DFT results

## FrVP2O8 [C2/m]
r²SCAN+U results
remark: has imaginary modes
min. phonon freq. (imag. as negative): -56 1/cm
maximum phonon frequency: 1240 1/cm
highest zone-centre LO frequency: 1239 1/cm

## double perovskite MnNiBi2O6 [P21/c]
r²SCAN+U results
remark: has imaginary modes
min. phonon freq. (imag. as negative): -50 1/cm
maximum phonon frequency: 623 1/cm

## NbBa2F8 [Cm]
DFT (r2SCAN) results
remark: has imaginary modes
min. phonon freq. (imag. as negative): -19 1/cm
maximum phonon frequency: 606 1/cm
highest zone-centre LO frequency: 605 1/cm

## Cr2Te4O11 [P21/c]
r²SCAN+U results
remark: has imaginary modes
min. phonon freq. (imag. as negative): -41 1/cm
maximum phonon frequency: 837 1/cm
highest zone-centre LO frequency: 837 1/cm

## N2TeS2 [C2/m]
r²SCAN+rVV10 results
remark: has imaginary modes
min. phonon freq. (imag. as negative): -80 1/cm
maximum phonon frequency: 2403 1/cm

## IrGaAcO6 [P312]
DFT (r2SCAN) results
remark: has imaginary modes
min. phonon freq. (imag. as negative): -16 1/cm
maximum phonon frequency: 736 1/cm

## Au2SiS3 [Cmc21]
r²SCAN+rVV10 results
remark: has imaginary modes
min. phonon freq. (imag. as negative): -22 1/cm
maximum phonon frequency: 559 1/cm
highest zone-centre LO frequency: 559 1/cm

## Cu3PO4 [P-43m]
DFT (r2SCAN) results
remark: has imaginary modes
min. phonon freq. (imag. as negative): -168 1/cm